{"compound": "In₂F₃", "space_group": "C2/m", "method": "HSE06 + SOC", "undoped thermopower at 900 K with ∇T along the direction of best electrical conduction [μV/K]": 18, "Seebeck coefficient α without doping (second most conductive axis, T = 900 K) [μV/K]": -274, "Seebeck coeff. (intrinsic, 3rd most conductive direction, 900 K) [μV/K]": -707}
{"compound": "TiIrZnAl", "space_group": "F-43m", "method": "r²SCAN + SOC", "remark": "The undoped crystal's own electrons and holes change the coefficient by 10 μV/K or more up to 10¹⁹ per cm³ at 600 K and up to 10²⁰ at 900 K, and the second set's often at heavier doping and lower temperature too. Those values hang on the gap, and on giving electrons and holes the same relaxation time. HSE06 gives these bands a gap of 0.71 eV", "Seebeck coefficient at zero doping and T = 300 K [μV/K]": 182, "Seebeck coefficient at zero doping and T = 600 K [μV/K]": 95, "Seebeck coefficient at zero doping and T = 900 K [μV/K]": 73}
{"compound": "AgBiP₂S₆", "space_group": "P-1", "method": "r²SCAN + SOC", "remark": "The undoped crystal's own electrons and holes change the coefficient by 10 μV/K or more up to 10¹⁸ per cm³ at 900 K, and the second set's often at heavier doping and lower temperature too. Those values hang on the gap, and on giving electrons and holes the same relaxation time. r2SCAN usually makes a gap too narrow. HSE06 gives these bands a gap of 1.56 eV", "Seebeck coefficient at zero doping and T = 600 K [μV/K]": -440, "Seebeck coefficient at zero doping and T = 900 K [μV/K]": -264}
{"compound": "Zr₂Ni₂InSb", "space_group": "I-42d", "method": "HSE06 + SOC", "Seebeck coefficient at zero doping and T = 300 K [μV/K]": -388, "Seebeck coefficient at zero doping and T = 600 K [μV/K]": -232, "Seebeck coefficient at zero doping and T = 900 K [μV/K]": -188}
{"compound": "Ag₂GeTe₃", "space_group": "Cc", "method": "r²SCAN + SOC", "remark": "The undoped crystal's own electrons and holes change the coefficient by 10 μV/K or more up to 10¹⁹ per cm³ at 300 K, up to 10¹⁹ at 600 K and up to 10²⁰ at 900 K, and the second set's often at heavier doping and lower temperature too. Those values, of which some even have their sign reversed, hang on the gap, and on giving electrons and holes the same relaxation time. r2SCAN usually makes a gap too narrow. HSE06 gives these bands a gap of 0.27 eV", "Seebeck coefficient at zero doping and T = 300 K [μV/K]": -78, "Seebeck coefficient at zero doping and T = 600 K [μV/K]": -50, "Seebeck coefficient at zero doping and T = 900 K [μV/K]": -23}
{"compound": "BiTeSe₃", "space_group": "P2₁/m", "method": "r²SCAN + SOC", "remark": "The undoped crystal's own electrons and holes change the coefficient by 10 μV/K or more up to 10²¹ per cm³ at 300 K, up to 10²¹ at 600 K and up to 10²¹ at 900 K, and the second set's often at heavier doping and lower temperature too. Those values, of which some even have their sign reversed, hang on the overlap, and on giving electrons and holes the same relaxation time. r2SCAN can close a real gap. HSE06 gives these bands no gap", "undoped thermopower at 300 K with ∇T along the direction of best electrical conduction [μV/K]": 2, "undoped thermopower at 600 K with ∇T along the direction of best electrical conduction [μV/K]": 2, "undoped thermopower at 900 K with ∇T along the direction of best electrical conduction [μV/K]": -1, "Seebeck coefficient α without doping (second most conductive axis, T = 300 K) [μV/K]": -8, "Seebeck coefficient α without doping (second most conductive axis, T = 600 K) [μV/K]": -10, "Seebeck coefficient α without doping (second most conductive axis, T = 900 K) [μV/K]": -11}
{"compound": "Cd2TeSe", "space_group": "R3m", "method": "HSE06 + SOC", "Seebeck coefficient at zero doping and T = 600 K [μV/K]": -368, "Seebeck coefficient at zero doping and T = 900 K [μV/K]": -274}
{"compound": "Sb₂OSe₂", "space_group": "C2/m", "method": "r²SCAN + SOC", "remark": "The undoped crystal's own electrons and holes change the coefficient by 10 μV/K or more up to 10¹⁹ per cm³ at 900 K, and the second set's often at heavier doping and lower temperature too. Those values, of which some even have their sign reversed, hang on the gap, and on giving electrons and holes the same relaxation time. r2SCAN usually makes a gap too narrow. HSE06 gives these bands a gap of 1.35 eV", "undoped thermopower at 600 K with ∇T along the direction of best electrical conduction [μV/K]": -924, "undoped thermopower at 900 K with ∇T along the direction of best electrical conduction [μV/K]": -641, "Seebeck coefficient α without doping (second most conductive axis, T = 600 K) [μV/K]": 389, "Seebeck coefficient α without doping (second most conductive axis, T = 900 K) [μV/K]": 141, "Seebeck coeff. (intrinsic, 3rd most conductive direction, 600 K) [μV/K]": 856, "Seebeck coeff. (intrinsic, 3rd most conductive direction, 900 K) [μV/K]": 649}